Computed values

1. Ga6Ca5O14 (Cmc21), conduction electrons: r²SCAN + spin-orbit coupling thermoelectric power (TEP) at 900 K with doping of 1e+18 per cubic centimetre -519 μV K⁻¹, thermoelectric power (TEP) at 900 K with doping of 1e+19 per cubic centimetre -323 μV K⁻¹, thermoelectric power (TEP) at 900 K with doping of 1e+20 per cubic centimetre -144 μV K⁻¹
2. yttrium aluminium monoclinic (Al2Y4O9), conduction electrons: HSE06 + spin-orbit coupling thermoelectric power (TEP) at 900 K with doping of 1e+18 per cubic centimetre -542 μV K⁻¹, thermoelectric power (TEP) at 900 K with doping of 1e+19 per cubic centimetre -345 μV K⁻¹, thermoelectric power (TEP) at 900 K with doping of 1e+20 per cubic centimetre -162 μV K⁻¹
3. ordered Cs0.5Li0.5F (C2/c), free holes: HSE06 + spin-orbit coupling (remark: The holes are so heavy that they may hop rather than move in bands, which the calculation assumes) thermoelectric power (TEP) at 900 K with doping of 1e+18 per cubic centimetre 914 μV K⁻¹, thermoelectric power (TEP) at 900 K with doping of 1e+19 per cubic centimetre 716 μV K⁻¹, thermoelectric power (TEP) at 900 K with doping of 1e+20 per cubic centimetre 517 μV K⁻¹, thermoelectric power (TEP) at 900 K with doping of 1e+21 per cubic centimetre 320 μV K⁻¹
4. ordered MgTe0.5Se0.5 (P3m1), free holes: r²SCAN + spin-orbit coupling thermoelectric power (TEP) at 900 K with doping of 1e+18 per cubic centimetre 628 μV K⁻¹, thermoelectric power (TEP) at 900 K with doping of 1e+19 per cubic centimetre 430 μV K⁻¹, thermoelectric power (TEP) at 900 K with doping of 1e+20 per cubic centimetre 237 μV K⁻¹, thermoelectric power (TEP) at 900 K with doping of 1e+21 per cubic centimetre 91 μV K⁻¹
5. Li4NCl (R-3m), conduction electrons: HSE06 + spin-orbit coupling thermoelectric power (TEP) at 900 K with doping of 1e+18 per cubic centimetre -634 μV K⁻¹, thermoelectric power (TEP) at 900 K with doping of 1e+19 per cubic centimetre -436 μV K⁻¹, thermoelectric power (TEP) at 900 K with doping of 1e+20 per cubic centimetre -245 μV K⁻¹, thermoelectric power (TEP) at 900 K with doping of 1e+21 per cubic centimetre -94 μV K⁻¹
6. Ti2PbO5 (Pmmn), free holes: r²SCAN + spin-orbit coupling thermoelectric power (TEP) at 900 K with doping of 1e+18 per cubic centimetre 766 μV K⁻¹, thermoelectric power (TEP) at 900 K with doping of 1e+19 per cubic centimetre 567 μV K⁻¹, thermoelectric power (TEP) at 900 K with doping of 1e+20 per cubic centimetre 370 μV K⁻¹, thermoelectric power (TEP) at 900 K with doping of 1e+21 per cubic centimetre 180 μV K⁻¹
7. BiSbS3 (Pnma), free holes: r²SCAN + spin-orbit coupling (remark: The undoped crystal's own electrons and holes change the coefficient by 10 μV/K or more up to 10¹⁸ per cm³ at 900 K, and the second set's often at heavier doping and lower temperature too. Those values hang on the gap, and on giving electrons and holes the same relaxation time. r2SCAN usually makes a gap too narrow. HSE06 gives these bands a gap of 1.39 eV) thermoelectric power (TEP) at 900 K with doping of 1e+18 per cubic centimetre 329 μV K⁻¹, thermoelectric power (TEP) at 900 K with doping of 1e+19 per cubic centimetre 570 μV K⁻¹, thermoelectric power (TEP) at 900 K with doping of 1e+20 per cubic centimetre 379 μV K⁻¹, thermoelectric power (TEP) at 900 K with doping of 1e+21 per cubic centimetre 186 μV K⁻¹
8. SnP2O7 (P-1), conduction electrons: r²SCAN + spin-orbit coupling thermoelectric power (TEP) at 900 K with doping of 1e+18 per cubic centimetre -586 μV K⁻¹, thermoelectric power (TEP) at 900 K with doping of 1e+19 per cubic centimetre -388 μV K⁻¹, thermoelectric power (TEP) at 900 K with doping of 1e+20 per cubic centimetre -199 μV K⁻¹, thermoelectric power (TEP) at 900 K with doping of 1e+21 per cubic centimetre -54 μV K⁻¹
9. In4ZnP4S (R3m), free holes: r²SCAN + spin-orbit coupling (remark: The undoped crystal's own electrons and holes change the coefficient by 10 μV/K or more up to 10¹⁸ per cm³ at 900 K, and the second set's often at heavier doping and lower temperature too. Those values hang on the gap, and on giving electrons and holes the same relaxation time. r2SCAN usually makes a gap too narrow. HSE06 gives these bands a gap of 1.36 eV) thermoelectric power (TEP) at 900 K with doping of 1e+18 per cubic centimetre 606 μV K⁻¹, thermoelectric power (TEP) at 900 K with doping of 1e+19 per cubic centimetre 426 μV K⁻¹, thermoelectric power (TEP) at 900 K with doping of 1e+20 per cubic centimetre 232 μV K⁻¹, thermoelectric power (TEP) at 900 K with doping of 1e+21 per cubic centimetre 85 μV K⁻¹
10. VAgK2S4 (Fddd), conduction electrons: r²SCAN + spin-orbit coupling (remark: The undoped crystal's own electrons and holes change the coefficient by 10 μV/K or more up to 10¹⁸ per cm³ at 900 K, and the second set's often at heavier doping and lower temperature too. Those values hang on the gap, and on giving electrons and holes the same relaxation time. r2SCAN usually makes a gap too narrow; The electrons are so heavy that they may hop rather than move in bands, which the calculation assumes) thermoelectric power (TEP) at 900 K with doping of 1e+18 per cubic centimetre -791 μV K⁻¹, thermoelectric power (TEP) at 900 K with doping of 1e+19 per cubic centimetre -638 μV K⁻¹, thermoelectric power (TEP) at 900 K with doping of 1e+20 per cubic centimetre -441 μV K⁻¹, thermoelectric power (TEP) at 900 K with doping of 1e+21 per cubic centimetre -245 μV K⁻¹
11. NbSbO4 (Pna21), free holes: r²SCAN + spin-orbit coupling thermoelectric power (TEP) at 900 K with doping of 1e+18 per cubic centimetre 774 μV K⁻¹, thermoelectric power (TEP) at 900 K with doping of 1e+19 per cubic centimetre 575 μV K⁻¹, thermoelectric power (TEP) at 900 K with doping of 1e+20 per cubic centimetre 376 μV K⁻¹, thermoelectric power (TEP) at 900 K with doping of 1e+21 per cubic centimetre 176 μV K⁻¹
12. Rb2Sn2O3 (R-3m), electrons: r²SCAN + spin-orbit coupling thermoelectric power (TEP) at 900 K with doping of 1e+18 per cubic centimetre -574 μV K⁻¹, thermoelectric power (TEP) at 900 K with doping of 1e+19 per cubic centimetre -380 μV K⁻¹, thermoelectric power (TEP) at 900 K with doping of 1e+20 per cubic centimetre -207 μV K⁻¹, thermoelectric power (TEP) at 900 K with doping of 1e+21 per cubic centimetre -85 μV K⁻¹
13. ZnCd2Te2Se (Cmc21), free holes: r²SCAN + spin-orbit coupling thermoelectric power (TEP) at 900 K with doping of 1e+18 per cubic centimetre 628 μV K⁻¹, thermoelectric power (TEP) at 900 K with doping of 1e+19 per cubic centimetre 433 μV K⁻¹, thermoelectric power (TEP) at 900 K with doping of 1e+20 per cubic centimetre 246 μV K⁻¹, thermoelectric power (TEP) at 900 K with doping of 1e+21 per cubic centimetre 89 μV K⁻¹
14. ScH3 (Fm-3m), conduction electrons: r²SCAN + spin-orbit coupling (remark: The undoped crystal's own electrons and holes change the coefficient by 10 μV/K or more up to 10²¹ per cm³ at 300 K, up to 10²¹ at 600 K and up to 10²¹ at 900 K, and the second set's often at heavier doping and lower temperature too. Those values hang on the overlap, and on giving electrons and holes the same relaxation time. r2SCAN can close a real gap. HSE06 gives these bands no gap) thermoelectric power (TEP) at 900 K with doping of 1e+18 per cubic centimetre -8 μV K⁻¹, thermoelectric power (TEP) at 900 K with doping of 1e+19 per cubic centimetre -8 μV K⁻¹, thermoelectric power (TEP) at 900 K with doping of 1e+20 per cubic centimetre -9 μV K⁻¹, thermoelectric power (TEP) at 900 K with doping of 1e+21 per cubic centimetre -21 μV K⁻¹
15. InHg2AgS4 (I-42m), conduction electrons: HSE06 + spin-orbit coupling thermoelectric power (TEP) at 900 K with doping of 1e+18 per cubic centimetre -362 μV K⁻¹, thermoelectric power (TEP) at 900 K with doping of 1e+19 per cubic centimetre -183 μV K⁻¹, thermoelectric power (TEP) at 900 K with doping of 1e+20 per cubic centimetre -66 μV K⁻¹
16. CdGaSbTe (R3m), holes: HSE06 + spin-orbit coupling thermoelectric power (TEP) at 900 K with doping of 1e+18 per cubic centimetre 31 μV K⁻¹, thermoelectric power (TEP) at 900 K with doping of 1e+19 per cubic centimetre 343 μV K⁻¹, thermoelectric power (TEP) at 900 K with doping of 1e+20 per cubic centimetre 190 μV K⁻¹, thermoelectric power (TEP) at 900 K with doping of 1e+21 per cubic centimetre 71 μV K⁻¹